Computed values

crystal	space group	case	method	remark	result
amorphous Ta0.72Al0.28O2.22	-	-	r²SCAN+rVV10	a learned potential made the glass; this method failed its lab check; its conductivities tend to be low	Allen-Feldman thermal conductivity at 600 K 0.785 W/m-K
terbium oxide telluride (Tb2O2Te)	I4/mmm, No. 139	-	DFT-r2SCAN	-	frequency of the strongest IR mode 368 cm^-1; IIR of the strongest band 2571 km/mol; ΣI_IR 4002 km/mol; largest ωLO among the polar modes 556 cm^-1
ZnGa4	P-421c	-	DFT-r2SCAN	-	nearest-neighbour Ga–Ga distance 2.58 Å; nearest-neighbour Zn–Ga distance 2.64 Å
Al3Ni5	Pbam, No. 55	-	DFT-r2SCAN	-	interband part of Im ε(ω) at a photon energy of 0.5 eV 67; interband part of Im ε(ω) at a photon energy of 0.75 eV 72; interband part of Im ε(ω) at a photon energy of 1 eV 49; interband part of Im ε(ω) at a photon energy of 1.25 eV 39; interband part of Im ε(ω) at a photon energy of 1.5 eV 26; interband part of Im ε(ω) at a photon energy of 2 eV 18
La2MgN	Imma	-	r²SCAN+rVV10	-	electric field gradient (EFG) Vzz at magnesium nuclei -0.32 ×10²¹ V/m²; asymmetry parameter η of the Mg EFG tensor 0.30; magnitude of e²qQ/h at the Mg site 1.56 MHz; highest-frequency Mg NQR line 0.460 MHz; electric field gradient (EFG) Vzz at nitrogen nuclei -1.60 ×10²¹ V/m²; asymmetry parameter η of the N EFG tensor 0.60
La2N2S	C2/c, No. 15	absolute temperature 600 K	DFT-r2SCAN	-	frequency at 50% cumulative lattice thermal conductivity 52 cm^-1; frequency at 90% cumulative lattice thermal conductivity 236 cm^-1
LiKSe	P4/nmm, No. 129	absolute temperature 300 K	DFT-r2SCAN	-	median free path ℓ of the phonons that carry heat 15 nm; median speed of heat-carrying phonons 2.1 km s⁻¹; median relaxation time τ of the heat carriers 6.9 ps
CrCuTe4	P2/m, No. 10	-	r²SCAN+rVV10	-	C44 20.4 GPa; C55 25.8 GPa; C66 22.7 GPa; C15 6.1 GPa; C25 -11.3 GPa; C35 5.3 GPa